Computed values

We ran r2SCAN meta-GGA on LiAg3Mg4Zn4Al4O16 (P1) and found that its volume of the unit cell is 381.4 Å³ and its number of formula units Z is 1.
We ran r2SCAN+SOC on WCu₅ (P-62m, no. 189) and found that its unit-cell volume (Z = 1) is 73.48 Å³.
We ran DFT-LDA on strontium peroxide (SrO₂) (Cmcm, no. 63) and found that its unit cell volume (12 atoms) is 196.9 Å³.
We ran r2SCAN meta-GGA on IrBO3 (R-3c) and found that its unit cell volume (hexagonal axes) is 276.3 Å³ and its number of formula units Z is 6.
We ran rev-vdW-DF2 on Si₂O₃Br₂ (P321, no. 150) and found that its volume of the conventional unit cell (Z = 1) is 174.9 Å³.
We ran HSEsol on CaAl₂Te₄ (I-4, no. 82) and found that its conventional cell volume (14 atoms) is 457.1 Å³ and its volume per atom is 32.65 Å³.
When Ca₃NiAl₃Si₂ (P-62m, no. 189) is calculated with GGA-PBEsol, the unit cell volume (Z = 1) is 171.5 Å³.
We ran GGA-PBEsol on InBi₂S₄ (Pbam, no. 55) and found that its unit cell volume (Z = 2) is 329.7 Å³ and its volume per atom is 23.55 Å³.
We ran r2SCAN+U+rVV10 on MnScReO₇ (P-3, no. 147) and found that its volume of the conventional unit cell (20 atoms) is 253.4 Å³.
We ran r2SCAN meta-GGA on Hf₃ZrO (Cm, no. 8) and found that its volume of the conventional unit cell is 371.6 Å³, its number of formula units Z is 4 and its volume per atom is 18.58 Å³.
We ran r2SCAN meta-GGA on TiAl2Si (I4/mmm) and found that its unit cell volume is 118.4 Å³ and its number of formula units Z is 2.
When Sr₅Re₂O₁₂ (R-3, no. 148) is calculated with r2SCAN meta-GGA, the unit-cell volume (hexagonal axes, Z = 3) is 816.2 Å³.
We ran EAM (force field) on TiCoNi₂Al₂ (Amm2, no. 38) and found that its cell volume V (12 atoms) is 164.3 Å³ and its volume per atom is 13.69 Å³.
When α-cadmium chromate is calculated with r2SCAN+rVV10, the unit-cell volume is 335.8 Å³ and the number of atoms in the cell is 24.
We ran GGA-PBE on Ga₅Al₂N₇ (R-3m, no. 166) and found that its unit-cell volume (hexagonal axes, Z = 3) is 393.6 Å³.
When silver gallium sulfide (AgGaS₂) (C2/m, no. 12) is calculated with WC, the cell volume V (Z = 2) is 161.4 Å³.